First-principles data

Ca2PbPtO6 (P21/c) by DFT (r2SCAN) → unit cell volume (20 atoms) 252.8 Å³
InGaN2 (P3m1) by MACE-MPA-0 (machine-learned potential) → cell volume V 111.2 Å³, number of formula units Z 2
rock-salt LiCl (Fm-3m) by r2SCAN+rVV10 → unit cell volume (Z = 4) 130.7 Å³
ZnGaSnBi3 (C2) by DFT (r2SCAN) → volume of the unit cell (12 atoms) 407.3 Å³, volume per atom 33.94 Å³